Computed values

r2SCAN gives Ba3MgZn2 (P4/mmm, no. 123) an energy above the convex hull of 37 meV per atom, a cohesive energy of the solid of 1.91 eV atom⁻¹, a DOS at E_F of 0.75 per eV per atom, a Sommerfeld parameter γ from the bare DOS at E_F of 10.56 mJ/(mol K²) and a calculated density of 4.31 g/cm3.
r2SCAN gives Zr2FeCo3 (R-3m) an energy above the convex hull of 68 meV per atom, a cohesive energy of the solid of 5.25 eV atom⁻¹, a DOS at E_F of 0.73 per eV per atom, a Sommerfeld parameter γ from the bare DOS at E_F of 10.38 mJ/(mol K²) and a calculated density of 8.05 g/cm3.
r2SCAN gives Mg5Ag2Ga5 (C2/m, no. 12) an energy above the convex hull of 63 meV per atom, a cohesive energy of the solid of 2.48 eV atom⁻¹, a DOS at E_F of 0.30 per eV per atom, a Sommerfeld parameter γ from the bare DOS at E_F of 8.4 mJ/(mol K²) and a calculated density of 5.01 g/cm3.
r2SCAN predicts that Ca2MgGe2 (P4/mbm, no. 127) has an energy above the convex hull of 88 meV per atom, a cohesive energy of the solid of 3.34 eV atom⁻¹, a DOS at E_F of 0.40 per eV per atom, a Sommerfeld parameter γ from the bare DOS at E_F of 4.70 mJ/(mol K²) and a calculated density of 3.45 g/cm3.
r2SCAN gives Pd14AuSn (Amm2, no. 38) an energy above the convex hull of 40 meV per atom, a cohesive energy of the solid of 4.12 eV atom⁻¹, a DOS at E_F of 1.19 per eV per atom, a Sommerfeld parameter γ from the bare DOS at E_F of 44.8 mJ/(mol K²), a calculated density of 12.17 g/cm3 and a ΔE_f with SOC of -0.112 eV atom⁻¹.
r2SCAN gives Pd4Sb (Cmmm, no. 65) an energy above the convex hull of 71 meV per atom, a cohesive energy of the solid of 4.08 eV atom⁻¹, a DOS at E_F of 0.44 per eV per atom, a Sommerfeld parameter γ from the bare DOS at E_F of 5.20 mJ/(mol K²), a calculated density of 10.42 g/cm3 and a ΔE_f with SOC of -0.282 eV atom⁻¹.
r2SCAN predicts that ScHfFeRu (F-43m, no. 216) has an energy above the convex hull of 154 meV per atom, a cohesive energy of the solid of 5.69 eV atom⁻¹, a DOS at E_F of 0.64 per eV per atom, a Sommerfeld parameter γ from the bare DOS at E_F of 6.04 mJ/(mol K²), a calculated density of 9.88 g/cm3 and a ΔE_f with SOC of -0.357 eV atom⁻¹.
r2SCAN gives MgAu6In (Amm2, no. 38) an energy above the convex hull of 16 meV per atom, a cohesive energy of the solid of 3.34 eV atom⁻¹, a DOS at E_F of 0.30 per eV per atom, a Sommerfeld parameter γ from the bare DOS at E_F of 5.60 mJ/(mol K²), a calculated density of 15.37 g/cm3 and a ΔE_f with SOC of -0.266 eV atom⁻¹.
r²SCAN+rVV10 gives BiPtTe (P213, no. 198) an energy above the convex hull of 0.0 meV per atom, a cohesive energy of the solid of 4.09 eV atom⁻¹, a DOS at E_F of 0.46 per eV per atom, a Sommerfeld parameter γ from the bare DOS at E_F of 3.27 mJ/(mol K²), a calculated density of 11.8 g/cm3 and a ΔE_f with SOC of -0.300 eV atom⁻¹. Experimentally, BiPtTe (maslovite, Pa-3) has a density of 11.81 g/cm³.
r2SCAN gives Ti2AgAu (Pmma, no. 51) an energy above the convex hull of 48 meV per atom, a cohesive energy of the solid of 4.18 eV atom⁻¹, a DOS at E_F of 0.52 per eV per atom, a Sommerfeld parameter γ from the bare DOS at E_F of 4.88 mJ/(mol K²), a calculated density of 9.90 g/cm3 and a ΔE_f with SOC of -0.283 eV atom⁻¹.
r2SCAN predicts that Ba3Au8Sn3 (C2/m, no. 12) has an energy above the convex hull of 32 meV per atom, a cohesive energy of the solid of 3.69 eV atom⁻¹, a DOS at E_F of 0.41 per eV per atom, a Sommerfeld parameter γ from the bare DOS at E_F of 13.6 mJ/(mol K²), a calculated density of 11 g/cm3 and a ΔE_f with SOC of -0.592 eV atom⁻¹.
r2SCAN gives L12 Mn3Sb (Pm-3m, no. 221) an energy above the convex hull of 57 meV per atom, a cohesive energy of the solid of 3.13 eV atom⁻¹, a DOS at E_F of 0.75 per eV per atom, a Sommerfeld parameter γ from the bare DOS at E_F of 7.08 mJ/(mol K²), a calculated density of 7.31 g/cm3 and a ΔE_f with SOC of -0.074 eV atom⁻¹.
r2SCAN predicts that V4Fe3Co (P4/mmm, no. 123) has an energy above the convex hull of 80 meV per atom, a cohesive energy of the solid of 4.74 eV atom⁻¹, a DOS at E_F of 0.73 per eV per atom, a Sommerfeld parameter γ from the bare DOS at E_F of 13.68 mJ/(mol K²) and a calculated density of 7.22 g/cm3.
r2SCAN predicts that Zr3IrPt2Zn3 (P-62m, no. 189) has an energy above the convex hull of 65 meV per atom, a cohesive energy of the solid of 5.26 eV atom⁻¹, a DOS at E_F of 0.64 per eV per atom, a Sommerfeld parameter γ from the bare DOS at E_F of 13.50 mJ/(mol K²), a calculated density of 11.31 g/cm3 and a ΔE_f with SOC of -0.812 eV atom⁻¹.
r2SCAN predicts that Ba4Mg3Ga2 (C2/m) has an energy above the convex hull of 69 meV per atom, a cohesive energy of the solid of 2.31 eV atom⁻¹, a DOS at E_F of 0.65 per eV per atom, a Sommerfeld parameter γ from the bare DOS at E_F of 13.86 mJ/(mol K²) and a calculated density of 3.86 g/cm3.
r²SCAN+rVV10 gives La4Sb3Te (I4/mmm, no. 139) an energy above the convex hull of 0.0 meV per atom, a cohesive energy of the solid of 5.12 eV atom⁻¹, a DOS at E_F of 0.29 per eV per atom, a Sommerfeld parameter γ from the bare DOS at E_F of 5.36 mJ/(mol K²), a calculated density of 6.31 g/cm3 and a ΔE_f with SOC of -1.642 eV atom⁻¹.
r2SCAN gives CaNi4Ga8 (I4/mmm, no. 139) an energy above the convex hull of 73 meV per atom, a cohesive energy of the solid of 3.73 eV atom⁻¹, a DOS at E_F of 0.31 per eV per atom, a Sommerfeld parameter γ from the bare DOS at E_F of 9.5 mJ/(mol K²) and a calculated density of 7.47 g/cm3.
r2SCAN predicts that TiFeCoSi (F-43m, no. 216) has an energy above the convex hull of 37 meV per atom, a cohesive energy of the solid of 5.25 eV atom⁻¹, a DOS at E_F of 0.26 per eV per atom, a Sommerfeld parameter γ from the bare DOS at E_F of 2.48 mJ/(mol K²) and a calculated density of 6.83 g/cm3.
r2SCAN predicts that ScNb2 (I4/mmm) has an energy above the convex hull of 113 meV per atom, a cohesive energy of the solid of 5.52 eV atom⁻¹, a DOS at E_F of 1.03 per eV per atom, a Sommerfeld parameter γ from the bare DOS at E_F of 7.32 mJ/(mol K²) and a calculated density of 6.35 g/cm3.
r2SCAN gives CoP4 (P21/c, no. 14) an energy above the convex hull of 102 meV per atom, a cohesive energy of the solid of 3.96 eV atom⁻¹, a DOS at E_F of 0.06 per eV per atom, a Sommerfeld parameter γ from the bare DOS at E_F of 0.65 mJ/(mol K²) and a calculated density of 4.20 g/cm3.
r2SCAN gives Mg3ZnIn (C2/m, no. 12) an energy above the convex hull of 62 meV per atom, a cohesive energy of the solid of 1.87 eV atom⁻¹, a DOS at E_F of 0.33 per eV per atom, a Sommerfeld parameter γ from the bare DOS at E_F of 3.90 mJ/(mol K²) and a calculated density of 4.06 g/cm3.
r2SCAN gives La2Ni3PtGa4 (P-4m2) an energy above the convex hull of 32 meV per atom, a cohesive energy of the solid of 4.57 eV atom⁻¹, a DOS at E_F of 0.67 per eV per atom, a Sommerfeld parameter γ from the bare DOS at E_F of 15.8 mJ/(mol K²), a calculated density of 8.63 g/cm3 and a ΔE_f with SOC of -0.683 eV atom⁻¹.
r2SCAN predicts that Hf2Co2Ga (P4/mbm, no. 127) has an energy above the convex hull of 112 meV per atom, a cohesive energy of the solid of 5.36 eV atom⁻¹, a DOS at E_F of 0.70 per eV per atom, a Sommerfeld parameter γ from the bare DOS at E_F of 8.25 mJ/(mol K²), a calculated density of 11.43 g/cm3 and a ΔE_f with SOC of -0.365 eV atom⁻¹.
r2SCAN gives Li2MgIrO4 (P2/m, no. 10) an energy above the convex hull of 37 meV per atom, a cohesive energy of the solid of 4.79 eV atom⁻¹, a DOS at E_F of 0.34 per eV per atom, a Sommerfeld parameter γ from the bare DOS at E_F of 6.48 mJ/(mol K²), a calculated density of 6.58 g/cm3 and a ΔE_f with SOC of -1.893 eV atom⁻¹.